compound  symmetry  functional  real part of the relative permittivity at 633 nm  ε2 at 633 nm
LaNiAsO  P4/nmm  r2SCAN  6.0  6.1
zirconium tin nitride (Zr3SnN2)  P63/mmc  r2SCAN  -6.6  28
intermetallic La2AuGa2  C2/m  r2SCAN  -0.45  18
calcium palladium arsenide (CaPdAs)  P-6m2  r2SCAN  3.8  6.2
intermetallic MoNiIr  P21/m  r2SCAN  2.7  41
scandium zirconium arsenide (ScZr4As5)  Immm  r2SCAN  3.9  9.2
strontium cobalt palladium nitride (Sr2CoPdN)  P4/mmm  r2SCAN  2.1  17
intermetallic MnFeRh6  P4/mmm  r2SCAN  -25  35
HfCoPdZn  F-43m  r2SCAN  0.87  17
yttrium nickel selenide (Y6NiSe5)  C2/m  r2SCAN  1.7  5.6
MnNiPtAl  F-43m  r2SCAN  -1.3  10
intermetallic NiRh4Zn2Sn  P4/mmm  r2SCAN  -1.6  25